r2SCAN+rVV10 run on Sr₃RhBi (space group C2/m) finished: V/N = 35 Å³/atom
r2SCAN+rVV10 run on RbPdVS₄ (space group I4/mcm) finished: size of the V NMR quadrupolar coupling CQ = 0.148 MHz, position of the highest-frequency peak in the vanadium NQR spectrum = 0.032 MHz, Vzz(S) = 11.3 ×10²¹ V/m², ηQ(S) = 0.16, size of the S NMR quadrupolar coupling CQ = 18.9 MHz, position of the highest-frequency peak in the sulfur NQR spectrum = 9.50 MHz
r²SCAN run on BaAlBO₄ (space group Cm) finished: Ba 5p orbital occupancy per atom = 5.9, barium 5p band centre (filled states only, valence band top at zero) = -10.60 eV, Al 3p orbital occupancy per atom = 0.8, aluminum 3p band centre (filled states only, valence band top at zero) = -3.87 eV, B 2p orbital occupancy per atom = 1.0, boron 2p band centre (filled states only, valence band top at zero) = -5.18 eV
r²SCAN run on Ga₂Si₂O₇ (space group P2₁/c) finished: highest polar longitudinal optical phonon frequency = 1237 1/cm
r2SCAN with HSE06 band edges run on Ba₃P₆O₆N₈ (space group P3̄), O monovacancy (remark: further charges may be stable) finished: unpaired electron count at charge +2 = 0.00, unpaired electron count at charge +1 = 1, unpaired electron count at charge 0 = 0.00
r2SCAN + SOC run on CdI2-type SiS₂ finished: Seebeck coefficient α at 900 K without doping = -322 uV/K
r²SCAN run on LaRuCuGa₂ (space group P4/nmm) finished: bulk modulus = 93 GPa
phonons at Γ and the response to a field (r2SCAN+D4) run on ZrI₂ (space group P6₃/mmc), temperature: 600, bands: hse06, carriers: electrons, doping: 19 finished: zero-frequency dielectric constant ε(0) given to AMSET = 11.3, effective energy of the polar optical phonons = 28 meV
r2SCAN+rVV10 run on ErSb (space group Pm-3m) finished: interband part of Im ε(ω) at a photon energy of 0.5 eV = 90, interband part of Im ε(ω) at a photon energy of 0.75 eV = 41, interband part of Im ε(ω) at a photon energy of 1 eV = 18, interband part of Im ε(ω) at a photon energy of 1.25 eV = 9.2, interband part of Im ε(ω) at a photon energy of 1.5 eV = 6.5, interband part of Im ε(ω) at a photon energy of 2 eV = 5.3
r2SCAN+rVV10 run on SiTe (space group Cmc2₁) finished: lattice thermal conductivity κa at room temperature from r2SCAN BTE calculations = 13.24 W/mK, lattice contribution to the thermal conductivity along b at room temperature (Boltzmann transport, r2SCAN meta-GGA) = 1.58 W/mK, κL along c at room temperature (r2SCAN-BTE) = 13.92 W/mK, cutoff MFP giving half of the total lattice thermal conductivity at room temperature by the BTE with the r2SCAN meta-GGA = 27.8 nm, average lattice thermal conductivity κL at room temperature without isotope scattering (Boltzmann transport equation, r2SCAN) = 10.09 W/mK, four-phonon scattering fraction for heat-carrying modes at room temperature from the Boltzmann transport equation with r2SCAN = 10.0 %
r2SCAN with HSE06 band edges run on K₂Ge(IO₃)₆ (space group R3̄), Ge-site As finished: PL FWHM (300 K, hole capture, initial charge -1) = 0.67 eV
r²SCAN run on Y3Ag2Al7 (space group R-3m) finished: interband part of Im ε(ω) at a photon energy of 3 eV = 17, interband part of Im ε(ω) at a photon energy of 5 eV = 6.6